DFT results

* barium chromium niobium oxide Ba₂CrNbO₆ [P6₃/mmc, hexagonal], 300 K: r2SCAN+U lattice thermal conductivity 5.1 W/(m K), isotopically pure lattice thermal conductivity 5.2 W/(m K), lattice thermal conductivity in 100 nm grains 3.3 W/(m K), lattice thermal diffusivity 2.1 mm²/s, isochoric heat capacity 2.46 MJ/(m³ K), heat capacity weighted anharmonic linewidth percent of frequency 1.6
* yttrium indium oxide YInO₃ [P6₃cm, hexagonal], 600 K: r²SCAN lattice thermal conductivity (a) 5.8 W/(m K), lattice thermal conductivity (b) 5.8 W/(m K), lattice thermal conductivity (c) 6.4 W/(m K)
* CdHPO₃ [R-3, rhombohedral], 300 K: r²SCAN lattice thermal conductivity (a) 1.8 W/(m K), lattice thermal conductivity (b) 1.8 W/(m K), lattice thermal conductivity (c) 2.1 W/(m K)
* strontium yttrium iron oxide Sr₂YFeO₅ [Cmc2₁, orthorhombic], 300 K: r2SCAN+U lattice thermal conductivity (a) 5.7 W/(m K), lattice thermal conductivity (b) 3.0 W/(m K), lattice thermal conductivity (c) 2.5 W/(m K)
* magnesium cobalt manganese oxide Mg₆CoMnO₈ [P4/mmm, tetragonal], 300 K: r2SCAN+U lattice thermal conductivity 26 W/(m K), isotopically pure lattice thermal conductivity 27 W/(m K), lattice thermal conductivity in 100 nm grains 12 W/(m K), lattice thermal diffusivity 7.7 mm²/s, isochoric heat capacity 3.33 MJ/(m³ K), heat capacity weighted anharmonic linewidth percent of frequency 1.1
* BaVSi2O7 [Cmcm], at 300 K: r2SCAN+U lattice thermal conductivity (a) 7.8 W/(m K), lattice thermal conductivity (b) 3.5 W/(m K), lattice thermal conductivity (c) 7.8 W/(m K)
* AgAlSeS [I2₁2₁2₁, orthorhombic], 300 K: r²SCAN lattice thermal conductivity (a) 0.70 W/(m K), lattice thermal conductivity (b) 0.76 W/(m K), lattice thermal conductivity (c) 0.64 W/(m K)
* tungsten iron silicide WFeSi [F-43m, cubic], 300 K: r²SCAN lattice thermal conductivity 38 W/(m K), isotopically pure lattice thermal conductivity 39 W/(m K), lattice thermal conductivity in 100 nm grains 17 W/(m K), lattice thermal diffusivity 15 mm²/s, isochoric heat capacity 2.55 MJ/(m³ K), heat capacity weighted anharmonic linewidth percent of frequency 0.31
* titanium silicide Ti₅Si₄ [P4₁2₁2, tetragonal], 600 K: r²SCAN (remark: metallic, and in good metals electrons carry most of the heat; the lattice part leaves out scattering by electrons, so may be too high) lattice thermal conductivity 4.5 W/(m K), isotopically pure lattice thermal conductivity 4.5 W/(m K), lattice thermal conductivity in 100 nm grains 3.5 W/(m K), lattice thermal diffusivity 1.7 mm²/s, isochoric heat capacity 2.63 MJ/(m³ K), heat capacity weighted anharmonic linewidth percent of frequency 1.1
* strontium cobalt indium oxide Sr₂CoInO₅ [Cmc2₁, orthorhombic], 300 K: r2SCAN+U lattice thermal conductivity (a) 4.8 W/(m K), lattice thermal conductivity (b) 2.2 W/(m K), lattice thermal conductivity (c) 2.3 W/(m K)
* copper gallium sulfide CuGa₅S₈ [P-42m, tetragonal], 600 K: r²SCAN lattice thermal conductivity 4.3 W/(m K), isotopically pure lattice thermal conductivity 4.4 W/(m K), lattice thermal conductivity in 100 nm grains 2.6 W/(m K), lattice thermal diffusivity 2.2 mm²/s, isochoric heat capacity 1.95 MJ/(m³ K), heat capacity weighted anharmonic linewidth percent of frequency 2.5
* strontium silver oxide SrAgO₂ [C2/m, monoclinic], 600 K: r²SCAN lattice thermal conductivity 2.7 W/(m K), isotopically pure lattice thermal conductivity 2.7 W/(m K), lattice thermal conductivity in 100 nm grains 2.2 W/(m K), lattice thermal diffusivity 1.0 mm²/s, isochoric heat capacity 2.58 MJ/(m³ K), heat capacity weighted anharmonic linewidth percent of frequency 4.5